Simulation summary

Q: What does r2SCAN meta-GGA give for tetragonal platinum aluminum antimonide (Pt12Al3Sb) (P4/mmm)?
A: The energy above hull is 23 meV/atom, the cohesive energy is 5.69 eV/atom, the states at Fermi level is 0.44 per eV per atom, the unenhanced Sommerfeld coefficient is 16.6 mJ/(mol K²), the density is 17.39 g/cm³ and the formation energy with spin-orbit coupling is -0.568 eV/atom.

Q: What does r2SCAN+rVV10 give for trigonal Mg2In2SeS4 (P-3m1)?
A: The isochoric heat capacity (50 K) is 58.5 J/(mol K), the isochoric heat capacity (100 K) is 123.3 J/(mol K), the isochoric heat capacity (200 K) is 185.4 J/(mol K), the isochoric heat capacity (298 K) is 205.2 J/(mol K), the isochoric heat capacity (600 K) is 219.6 J/(mol K) and the isochoric heat capacity (1000 K) is 222.3 J/(mol K).

Q: What does r2SCAN+rVV10 give for a-Ge33Sb26Te30S11 (remark: a learned potential made the glass)?
A: The vibrational entropy at 300 K is 5.24 k_B per atom and the zero-point energy is 23.5 meV/atom.

Q: What does r2SCAN+rVV10 give for AuSO4 (P-1)?
A: The vibrational entropy (50 K) is 21.0 J/(mol K), the vibrational entropy (100 K) is 46.8 J/(mol K), the vibrational entropy (200 K) is 90.6 J/(mol K), the vibrational entropy (298 K) is 126.6 J/(mol K), the vibrational entropy (600 K) is 207.0 J/(mol K) and the vibrational entropy (1000 K) is 276.6 J/(mol K).

Task: estimate the r2SCAN meta-GGA result for rhombohedral Mg4CuAu2 intermetallic (R-3m).
Answer: energy above hull 25 meV/atom, cohesive energy 2.93 eV/atom, states at Fermi level 0.28 per eV per atom, unenhanced Sommerfeld coefficient 4.62 mJ/(mol K²), density 7.14 g/cm³ and formation energy with spin-orbit coupling -0.438 eV/atom

Task: estimate the r2SCAN meta-GGA result for monoclinic CuIn3Sn intermetallic (C2/m).
Answer: energy above hull 92 meV/atom, cohesive energy 2.83 eV/atom, states at Fermi level 0.36 per eV per atom, unenhanced Sommerfeld coefficient 4.30 mJ/(mol K²), density 7.47 g/cm³ and formation energy with spin-orbit coupling 0.045 eV/atom

Task: estimate the r2SCAN+rVV10 result for monoclinic ordered WTe1.5Se0.5 (Pm).
Answer: isochoric heat capacity (50 K) 24.9 J/(mol K), isochoric heat capacity (100 K) 51.6 J/(mol K), isochoric heat capacity (200 K) 67.5 J/(mol K), isochoric heat capacity (298 K) 71.4 J/(mol K), isochoric heat capacity (600 K) 73.8 J/(mol K) and isochoric heat capacity (1000 K) 74.4 J/(mol K)

Task: estimate the PBEsol+DMFT result for tetragonal Ir3Co intermetallic (I4/mmm).
Answer: electronic heat capacity coefficient γ 15.464 mJ/(mol K²)